Formula & Symmetry & Case & Theory & Remark & Result \\
\hline
CsSmO2 & P63/mmc & hole carriers & HSE06 hybrid DFT & - & Seebeck coefficient at 300 K (doping 1e+18 per cm³) 621 μV/K; Seebeck coefficient at 300 K (doping 1e+19 per cm³) 425 μV/K; Seebeck coefficient at 300 K (doping 1e+20 per cm³) 248 μV/K; Seebeck coefficient at 300 K (doping 1e+21 per cm³) 145 μV/K \\
scandium orthoaluminate perovskite & - & wavelength: 193, thickness: 2000, diameter: 50, bias: 3, gap: HSE06, bands: semilocal, hole mobility: 49 & a photodiode's simulation (drift-diffusion from r²SCAN and HSE06, with an input set by hand) & with an input set by hand; for evenly absorbed light, since the calculation absorbs none & photodiode bandwidth 1.17 GHz; saturation current density 536.1 A/cm² \\
CaAg7Al5 & Imm2 & - & r²SCAN+rVV10 & - & volume 17.4 Å³ per atom \\
TiV3Al2C2 & P3m1 & - & r2SCAN meta-GGA & - & absorption of a small sphere in water (400 to 700 nm) 12 μm²/μm³; absorption of a small sphere in water (700 to 1350 nm) 5.6 μm²/μm³ \\
CsNaCdCl4 & P21/m & - & r²SCAN+rVV10 & - & electron density of states mass 0.52 m_e; effective density of conduction states at 300 K 9.5e+18 per cm³; distance to the next conduction band 1.12 eV; hole mass 1.9 m_e; hole density of states mass 6.7 m_e; effective density of valence states at 300 K 4.4e+20 per cm³ \\
ScZrRuIn(110) & P4mm & 6.8 Å thin film & r²SCAN+SOC & doubtful: it includes the strain energy of another functional's geometry & surface energy 1.60 J/m² \\
LiCe2CuO2Se2 & P-4m2 & - & r²SCAN shifted to the HSE06 gap & - & onset of direct absorption at 1 per μm 3.19 eV; calculated onset above band gap 0.20 eV; onset of direct absorption at 10 per μm 4.40 eV; direct absorption at 589 nm 0.00 per μm; efficiency of an ideal solar cell 0.5 μm thick by direct absorption 2.3 % \\
Ti6Ru5Ga & Immm & - & r2SCAN meta-GGA & - & interband ε2 (0.5 eV) 23; interband ε2 (0.75 eV) 35; interband ε2 (1 eV) 34; interband ε2 (1.25 eV) 35; interband ε2 (1.5 eV) 34; interband ε2 (2 eV) 29 \\